Computed values

Task: estimate the r2SCAN+rVV10 result for Pt(111) grown on Na3As(0001) (remark: this method failed a lab check: work of separation).
Answer: work per unit area to separate the interface into two free surfaces 1.58 J m⁻²

Q: What does r2SCAN+rVV10 give for Ti2C(100) grown on TiRu(100)?
A: The work per unit area to separate the interface into two free surfaces is 5.72 J m⁻², the shortest interatomic distance across the interface is 2.02 angstrom and the contact potential is -0.131 eV.

Q: What does r2SCAN+rVV10 give for Na2S(110) grown on SnSe(100) (Pnma), fit 2?
A: The work per unit area to separate the interface into two free surfaces is 0.538 J m⁻², the shortest interatomic distance across the interface is 2.86 angstrom and the interfacial dipole is -0.890 eV.

Task: estimate the r2SCAN+rVV10 result for B(10-11) grown on rhombohedral MoS2(0001).
Answer: work per unit area to separate the interface into two free surfaces 1.16 J m⁻², shortest interatomic distance across the interface 1.93 angstrom and interfacial dipole -0.02 eV

Q: What does r2SCAN+rVV10 give for PtSb(10-11) grown on TiW(100) [bcc (100)]?
A: The work per unit area to separate the interface into two free surfaces is 4.05 J m⁻², the shortest interatomic distance across the interface is 2.58 angstrom and the contact potential is 1.15 eV.

Q: What does r2SCAN+rVV10 give for a Bi(0001) coating on β-silicon nitride-type Si3N4(10−10) (remark: this method failed its lab check)?
A: The reversible work per unit area to separate the interface into two free surfaces is 0.85 J m⁻², the work of adhesion (capped at twice the metal surface energy) is 0.62 J m⁻² and the equilibrium contact angle is 0 degrees.

Q: What does r2SCAN+rVV10 give for Ca2SiO4(010) grown on CuBSe2(101)?
A: The work per unit area to separate the interface into two free surfaces is 1.33 J m⁻², the shortest interatomic distance across the interface is 1.38 angstrom and the interfacial dipole is -3.20 eV.

Q: What does r2SCAN+rVV10 give for SiO2(110) (I-42d) grown on ferroelectric orthorhombic HfO2(100)?
A: The work per unit area to separate the interface into two free surfaces is 3.22 J m⁻², the shortest interatomic distance across the interface is 1.64 angstrom and the interfacial dipole is 1.32 eV.

Task: estimate the r2SCAN+rVV10 result for PaAs(100) grown on orthorhombic BaTiO3(100) (remark: this method failed a lab check: work of separation).
Answer: work per unit area to separate the interface into two free surfaces 2.46 J m⁻²

Task: estimate the r2SCAN+rVV10 result for Ba5Nb4O15(0001) grown on NiPS3(001).
Answer: work per unit area to separate the interface into two free surfaces 0.401 J m⁻², shortest interatomic distance across the interface 3.45 angstrom and interfacial dipole -0.268 eV

Q: What does r2SCAN+rVV10 give for P21/c Mg3P2O8(011) on P63/mmc K3P(10-10)?
A: The work per unit area to separate the interface into two free surfaces is 0.54 J m⁻², the shortest interatomic distance across the interface is 2.43 angstrom and the interfacial dipole is 0.40 eV.

Task: estimate the r2SCAN+rVV10 result for Fm-3m SnTe(110) on Pnma SrTa2O6(001).
Answer: work per unit area to separate the interface into two free surfaces 0.565 J m⁻², shortest interatomic distance across the interface 2.18 angstrom and interfacial dipole 0.905 eV